FrBrCl (C2/m, no. 12), at 2 GPa by r2SCAN → lowest zone-center optical phonon frequency (negative if imaginary) 19.68 cm^-1, mean electronic dielectric constant ε$_{∞}$ 3.522, static refractive index n(0) averaged over directions 1.877
PrTm$_{3}$S$_{6}$ (P2$_{1}$/m, no. 11) by r2SCAN → compression modulus 80 GPa
ScRhAl (Pnma, no. 62), (100) face by r2SCAN → work function 3.15 eV
Hg$_{3}$VS$_{2}$F$_{6}$ (C2/m, no. 12) by HSE06 → computed direct band gap 3.25 eV, computed electronic band gap E$_{g}$ with SOC included 3.05 eV
aluminum barium strontium oxynitride glass (Al$_{0.76}$Ba$_{0.12}$Sr$_{0.12}$O$_{0.824}$N$_{0.37}$) by r²SCAN+rVV10 (remark: a learned potential made the glass) → material density 3.689 g/cm³, tensile modulus 118.628 GPa, mean cation coordination number 4.736, average bond distance 2.135 Å, formation energy per atom (E$_{form}$) -2.595 eV/atom
CdGa$_{3}$ (Cmmm, no. 65), -2% uniaxial strain along [010] by SevenNet-0 (machine-learned potential) → E(ε) − E(0) 0.030 meV atom⁻¹, uniaxial normal stress (compression negative) -0.020 GPa
MgV4O10 (Amm2) by r²SCAN+U → magnetic moment per atom 0.00 Bohr magnetons per atom
Sr$_{2}$Zn$_{4}$AlGe$_{3}$ (P$\bar{4}$m2, no. 115) by r2SCAN → size of the Al NMR quadrupolar coupling C$_{Q}$ 12.5 MHz, highest zero-field quadrupole resonance frequency of the Al nuclei 3.75 MHz
ScTa2Ga4 (I4/mmm) by WC → computed energy gap 0.00 eV
CAtN (R3m) by TASK (remark: doubtful) → CBM effective mass 0.80 m0
InVO(PO4) (P-1) by r²SCAN+U → root-mean-square displacement of phosphorus atoms along a at 298 K 0.064 Å, rms displacement of P along the b axis at 298 K 0.058 Å, root-mean-square displacement of phosphorus along the c axis at 298 K 0.061 Å, root-mean-square displacement of oxygen atoms along a at 298 K 0.080 Å, rms displacement of O along the b axis at 298 K 0.079 Å, root-mean-square displacement of oxygen along the c axis at 298 K 0.080 Å
Rh4Zn2InSn (P4/mmm) by r2SCAN → resistivity × MFP, worst axis 21.6 ×10⁻¹⁶ Ω m²
Pm-3m YPt3(100) on P4/nmm NdOCl(001) by r²SCAN+rVV10 with HSE06 band edges (remark: this method failed a lab check: a barrier's change between two metals on one substrate; 4f levels left out) → Schottky barrier Φ$_{n}$ 2.06 eV, Schottky barrier Φ$_{p}$ 3.87 eV
AgHg$_{2}$BS$_{4}$ (Pmn2$_{1}$, no. 31) by HSE06+SOC → undoped electrical conductivity over relaxation time along the a axis at 900 K 0.00027 ×10¹⁸ per Ω m s, undoped electrical conductivity over relaxation time along the b axis at 900 K 0.00024 ×10¹⁸ per Ω m s, intrinsic electrical conductivity in the c direction divided by the relaxation time at 900 K 0.00033 ×10¹⁸ per Ω m s
CsCdPuS$_{3}$ (Cmcm, no. 63) by r²SCAN+rVV10 → E$_{hull}$ 1 meV atom⁻¹, cohesive energy 4.07 eV/atom, D$_{calc}$ 5.56 g/cm³, formation enthalpy with spin-orbit coupling -1.551 eV/atom
HfIr$_{5}$Al$_{4}$ (P4/mmm, no. 123) by r2SCAN → formation enthalpy -1.05 eV/atom
Ba$_{12}$FeSi$_{3}$S$_{20}$ (Pm, no. 6) by r²SCAN+rVV10 → elastic stiffness C46 -0.3 GPa
Ca$_{2}$LaInSe$_{4}$ (P2/m, no. 10) by r²SCAN+rVV10 → compression modulus 48 GPa
Sr$_{7}$LaTi$_{6}$V$_{2}$N$_{16}$ (P4mm, no. 99) by r2SCAN → D$_{calc}$ 4.96 g/cm³, E$_{compound}$ − E$_{competing}$ phases 44 meV atom⁻¹, cohesive energy 5.61 eV/atom, N(E$_{F}$) 0.19 per eV per atom
LiTa$_{3}$O$_{8}$(010) with a Tc(10$\bar{1}$0) overlayer by r²SCAN+rVV10 (remark: this method failed a lab check: work of separation) → ideal work of separation (W$_{sep}$) 1.96 J/m²
La$_{3}$Si$_{2}$ (P4/mbm, no. 127), on the lattice of Pu3Si2 by LDA → density of electronic states g(E) within roughly 0.2 eV on either side of the Fermi level 1.054 states/eV per atom
Na4La3CeS8 (R-3m) by r²SCAN+rVV10 → E$_{hull}$ 0.0 meV atom⁻¹, cohesive energy 5.00 eV/atom, D$_{calc}$ 3.76 g/cm³
K2RbI3 (#164) by GW (G₀W₀@HSE06) → computed energy gap 6.53 eV
Ag$_{2}$In$_{6}$Sn (Cm, no. 8), neutral Sn on the In site (site 6 of 6), 27-atom cell, from the pure elements by r²SCAN+SOC → energy of formation 0.25 eV